First-principles data

Compound	Symmetry	Functional	Remark	Result
Co7Ni2	P-31m, no. 162	r2SCAN	-	cell volume 96.21 Å³; number of formula units Z 1
Al4Ga2PAs2Sb3	Pm, no. 6	LDA	-	unit cell volume 296.1 Å³; number of formula units Z 1; volume per atom 24.67 Å³
SiPN3	P21	r2SCAN	-	volume of the conventional unit cell 112.1 Å³; number of formula units Z 2
ZnPbP2	Aem2, no. 39	r2SCAN	-	cell volume V 765.0 Å³; number of formula units Z 8; volume per atom 23.91 Å³
Ba4Cu2O4IClBr2	Amm2, no. 38	LDA	doubtful: it relaxed to a cell whose proportions differ from the given one's by over 8%	conventional cell volume (28 atoms) 593.7 Å³
Sr3SnS4	Pmmm, no. 47	r2SCAN	-	unit-cell volume (Z = 1) 215.8 Å³
HfTe	I4_1md, no. 109	LDA	-	unit-cell volume (8 atoms) 178.9 Å³
YScIn2AlN5	Imm2	PBE	-	unit cell volume 245.1 Å³; number of formula units Z 2
In2TiH6	C2/m, no. 12	r²SCAN+rVV10	-	cell volume (18 atoms) 188.5 Å³
ZnNiSb2F16	P2_1/c, no. 14	r²SCAN+rVV10	-	unit cell volume 521.6 Å³; number of atoms in the cell 40; volume per atom 13.04 Å³
InS	Pnnm, no. 58	LDA	doubtful: it relaxed to a cell whose proportions differ from the given one's by over 8%	volume of the conventional unit cell 177.8 Å³; number of formula units Z 4
Cu3ReBr2F6	C2/m, no. 12	r2SCAN	-	cell volume 421.2 Å³; number of formula units Z 2; volume per atom 17.55 Å³
Pb4STe3	R-3m, no. 166	PET-OMAD-S (machine-learned potential)	-	unit cell volume (hexagonal axes) 753.0 Å³; number of formula units Z 3
VSiC2	R3m, no. 160	PBEsol	-	cell volume (hexagonal axes, 12 atoms) 129.7 Å³; volume per atom 10.81 Å³
FeCo3	Cmmm	LDA	doubtful	unit cell volume (Z = 2) 79.29 Å³
Fe4O5	Cmcm	r2SCAN	-	cell volume V 350.6 Å³; number of atoms in the cell 36